Computed values

Crystal, Space group, Method, Result
ScZrRu, Cmcm, r2SCAN, unscreened Drude plasma energy 4.01 eV; smallest eigenvalue of the unscreened plasma frequency tensor 3.54 eV; lowest-energy plasmon 11.35 eV; solar absorptance of an opaque sample 43 %; T_vis of a 10 nm film 20 %; width of the hyperbolic region 0.00 eV
MgPdPtIn, F-43m, r2SCAN, unscreened Drude plasma energy 7.63 eV; lowest-energy plasmon 14.21 eV; LSPR quality factor −ε′/ε″ (λ = 633 nm) 1.5; solar absorptance of an opaque sample 26 %; T_vis of a 10 nm film 55 %; mean interband ε″ (800–2500 nm) 14
Ba2AlSb2, Ibam, r2SCAN+rVV10, unscreened Drude plasma energy 2.29 eV; smallest eigenvalue of the unscreened plasma frequency tensor 2.01 eV; lowest-energy plasmon 9.85 eV; solar absorptance of an opaque sample 67 %; T_vis of a 10 nm film 48 %; width of the hyperbolic region 0.00 eV
AuSbSe, Pm, r2SCAN, unscreened Drude plasma energy 5.10 eV; smallest eigenvalue of the unscreened plasma frequency tensor 2.14 eV; lowest-energy plasmon 15.54 eV; LSPR quality factor −ε′/ε″ (λ = 633 nm) 0.11; solar absorptance of an opaque sample 37 %; T_vis of a 10 nm film 23 %
HfZrCu, P4/mmm, r2SCAN, unscreened Drude plasma energy 3.43 eV; smallest eigenvalue of the unscreened plasma frequency tensor 2.83 eV; lowest-energy plasmon 15.53 eV; LSPR quality factor −ε′/ε″ (λ = 633 nm) 0.03; solar absorptance of an opaque sample 41 %; T_vis of a 10 nm film 21 %
Ca3Pd7Au2, R-3m, r2SCAN, unscreened Drude plasma energy 3.37 eV; smallest eigenvalue of the unscreened plasma frequency tensor 3.10 eV; lowest-energy plasmon 8.90 eV; LSPR quality factor −ε′/ε″ (λ = 633 nm) 0.44; solar absorptance of an opaque sample 39 %; T_vis of a 10 nm film 28 %
hexagonal Sc3In, P63/mmc, r2SCAN, unscreened Drude plasma energy 2.38 eV; smallest eigenvalue of the unscreened plasma frequency tensor 2.29 eV; lowest-energy plasmon 12.92 eV; LSPR quality factor −ε′/ε″ (λ = 633 nm) 0.17; solar absorptance of an opaque sample 47 %; T_vis of a 10 nm film 34 %
Zr3TlIn2, P4/mmm, r2SCAN, unscreened Drude plasma energy 4.94 eV; smallest eigenvalue of the unscreened plasma frequency tensor 3.27 eV; lowest-energy plasmon 14.30 eV; solar absorptance of an opaque sample 47 %; T_vis of a 10 nm film 28 %; width of the hyperbolic region 0.00 eV
Sc2Se, P6_3/mmc, r2SCAN, unscreened Drude plasma energy 2.27 eV; smallest eigenvalue of the unscreened plasma frequency tensor 2.15 eV; lowest-energy plasmon 16.11 eV; solar absorptance of an opaque sample 61 %; T_vis of a 10 nm film 45 %; width of the hyperbolic region 0.00 eV
LaPdCuGe2, P4/nmm, r2SCAN, unscreened Drude plasma energy 5.00 eV; smallest eigenvalue of the unscreened plasma frequency tensor 3.98 eV; lowest-energy plasmon 13.79 eV; LSPR quality factor −ε′/ε″ (λ = 633 nm) 0.09; solar absorptance of an opaque sample 42 %; T_vis of a 10 nm film 35 %
HfAu3, I4/mmm, r2SCAN, unscreened Drude plasma energy 5.64 eV; smallest eigenvalue of the unscreened plasma frequency tensor 4.76 eV; lowest-energy plasmon 12.06 eV; LSPR quality factor −ε′/ε″ (λ = 633 nm) 0.23; solar absorptance of an opaque sample 40 %; T_vis of a 10 nm film 36 %
LaMgZnAl, F-43m, r2SCAN, unscreened Drude plasma energy 3.94 eV; lowest-energy plasmon 12.56 eV; LSPR quality factor −ε′/ε″ (λ = 633 nm) 0.04; solar absorptance of an opaque sample 36 %; T_vis of a 10 nm film 17 %; mean interband ε″ (800–2500 nm) 43
Mg2Pd2Au7, Immm, r2SCAN, unscreened Drude plasma energy 5.21 eV; smallest eigenvalue of the unscreened plasma frequency tensor 4.61 eV; LSPR quality factor −ε′/ε″ (λ = 633 nm) 0.50; solar absorptance of an opaque sample 35 %; T_vis of a 10 nm film 31 %; width of the hyperbolic region 0.00 eV
LuAuIn, P-62m, r2SCAN, unscreened Drude plasma energy 3.73 eV; smallest eigenvalue of the unscreened plasma frequency tensor 1.99 eV; lowest-energy plasmon 12.82 eV; LSPR quality factor −ε′/ε″ (λ = 633 nm) 0.18; solar absorptance of an opaque sample 41 %; T_vis of a 10 nm film 23 %
HfRh5Zn2, I4/mmm, r2SCAN, unscreened Drude plasma energy 4.05 eV; smallest eigenvalue of the unscreened plasma frequency tensor 3.59 eV; lowest-energy plasmon 20.85 eV; LSPR quality factor −ε′/ε″ (λ = 633 nm) 0.09; solar absorptance of an opaque sample 36 %; T_vis of a 10 nm film 14 %
PuMgRuRh, F-43m, r2SCAN, unscreened Drude plasma energy 3.88 eV; lowest-energy plasmon 14.10 eV; solar absorptance of an opaque sample 42 %; T_vis of a 10 nm film 22 %; mean interband ε″ (800–2500 nm) 40